Calculations on sulfur-site chlorine in RhBiS (P2<sub>1</sub>3, cubic) with DD-RSH-CAM (remark: further charges may be stable) yield a (+/0) thermodynamic transition level above the valence band edge of 0.76 eV and a (+/0) thermodynamic transition level below the conduction band edge of 0.00 eV.

With r2SCAN with HSE06 band edges, we obtain for zirconium-site aluminum in ZrY<sub>2</sub>CaO<sub>6</sub> (R3, rhombohedral) (remark: further charges may be stable) a (0/-) thermodynamic transition level above the valence band edge of 1.58 eV and a (0/-) thermodynamic transition level below the conduction band edge of 4.65 eV.

With HSE06, we obtain for sulfur-site fluorine in CdMg<sub>2</sub>S<sub>3</sub> (Fdd2, orthorhombic) (Wyck. 16b, frac. coords. 0.01 0.08 0.88) a (+/-) thermodynamic transition level above the valence band edge of 2.73 eV and a (+/-) thermodynamic transition level below the conduction band edge of 0.84 eV.

Calculations on a vacant yttrium site in tetragonal yttrium niobate (I4<sub>1</sub>/a, tetragonal) with HSE06 (remark: further charges may be stable) yield a (2+/+) thermodynamic transition level above the valence band edge of 1.30 eV, a (2+/+) thermodynamic transition level below the conduction band edge of 4.16 eV, a (+/-) thermodynamic transition level above the valence band edge of 1.35 eV, a (+/-) thermodynamic transition level below the conduction band edge of 4.11 eV, a (-/3-) thermodynamic transition level above the valence band edge of 1.38 eV and a (-/3-) thermodynamic transition level below the conduction band edge of 4.08 eV.

Calculations on sulfur-site fluorine in InHg<sub>2</sub>CuS<sub>4</sub> (Pmn2<sub>1</sub>, orthorhombic) (position 2a, x/a = 0, y/b = 0.16, z/c = 0.65) with r2SCAN with HSE06 band edges yield a (+/0) thermodynamic transition level above the valence band edge of 0.72 eV and a (+/0) thermodynamic transition level below the conduction band edge of 0.00 eV.

With HSE06, we obtain for oxygen-site nitrogen next to gallium-site lithium in beta-gallium(III) oxide (remark: Li_Ga–N_O(+5) has rearranged away from the named sites; the host may rearrange around Li_Ga–N_O(+5); Li_Ga–N_O(+5) may not be converged) a (5+/3+) thermodynamic transition level above the valence band edge of 0.77 eV and a (5+/3+) thermodynamic transition level below the conduction band edge of 3.41 eV.

Calculations on magnesium on the platinum site in PtMgSr<sub>3</sub>O<sub>6</sub> (R-3c, rhombohedral) with r2SCAN with HSE06 band edges (remark: further charges may be stable) yield a (-/2-) thermodynamic transition level above the valence band edge of 1.13 eV and a (-/2-) thermodynamic transition level below the conduction band edge of 3.36 eV.

Calculations on indium-site gallium next to oxygen-site carbon in bixbyite indium(III) oxide with HSE06 yield a (4+/3+) thermodynamic transition level above the valence band edge of 2.15 eV, a (4+/3+) thermodynamic transition level below the conduction band edge of 0.45 eV, a (3+/2+) thermodynamic transition level above the valence band edge of 2.26 eV and a (3+/2+) thermodynamic transition level below the conduction band edge of 0.34 eV.